With r2SCAN meta-GGA, we obtain for erbium cobalt silicide (Er2CoSi2) [C2/m, no. 12] a density of states at the Fermi level of 0.40 per eV per atom.
With r2SCAN meta-GGA, we obtain for intermetallic Sc2AuZn3 [Pmm2, no. 25] a density of states at the Fermi level of 0.50 per eV per atom.
Calculations on intermetallic SmPd2Al3 [P6/mmm, no. 191] with r2SCAN meta-GGA yield a density of states at the Fermi level of 0.40 per eV per atom.
With r²SCAN+rVV10, we obtain for lanthanum zirconium selenide (LaZrSe3) [C2/m, no. 12] a density of states at the Fermi level of 0.34 per eV per atom.
With r2SCAN meta-GGA, we obtain for intermetallic MgHfNiCu [F-43m, no. 216] a density of states at the Fermi level of 0.63 per eV per atom.
Calculations on Sc3AsSe2 [Immm, no. 71] with r2SCAN meta-GGA yield a density of states at the Fermi level of 0.49 per eV per atom.
With r2SCAN meta-GGA, we obtain for Ti4InC2S [P-6m2, no. 187] a density of states at the Fermi level of 0.26 per eV per atom.
Calculations on intermetallic Sc3NbCo4 [I4/mmm, no. 139] with r2SCAN meta-GGA yield a density of states at the Fermi level of 0.39 per eV per atom.
With r²SCAN+rVV10, we obtain for Mn2ZrTe4 [C2/m] a density of states at the Fermi level of 0.056 per eV per atom.
With r2SCAN meta-GGA, we obtain for intermetallic HfZrTiRh [Imm2, no. 44] a density of states at the Fermi level of 0.77 per eV per atom.
Calculations on YCo2Al8 [Pbam] with r2SCAN meta-GGA yield a density of states at the Fermi level of 0.35 per eV per atom.
With r2SCAN meta-GGA, we obtain for Ba4Ag2In [R-3m] a density of states at the Fermi level of 0.64 per eV per atom.
With r2SCAN meta-GGA, we obtain for intermetallic Ta2PdAl3 [P63/mmc, no. 194] a density of states at the Fermi level of 0.29 per eV per atom.
Calculations on K2PaNpS4 [P2/m] with r²SCAN+rVV10 yield a density of states at the Fermi level of 0.22 per eV per atom.
Calculations on TaPd12Zn3 [P4/mmm] with r2SCAN meta-GGA yield a density of states at the Fermi level of 0.82 per eV per atom.
Calculations on intermetallic Ca3Zn3In8 [Immm, no. 71] with r2SCAN meta-GGA yield a density of states at the Fermi level of 0.31 per eV per atom.